Computed values

## YbPo (space group Fm-3m), hole carriers
HSE06 + SOC results
Seebeck coefficient at 600 K (doping 1e+18 per cm³): 324 μV/K
Seebeck coefficient at 600 K (doping 1e+19 per cm³): 280 μV/K